| Formula | Space group | Functional | Real part of the refractive index at 589 nm with the electric field 47° off the a axis | Refractive index at 589 nm for light polarized at 34° to b | n(589 nm) at 20° from c |
|---|---|---|---|---|---|
| C15H15O2RuS | P-1 | r2SCAN+rVV10 shifted to the HSE06 gap | 1.84 | 1.97 | 2.10 |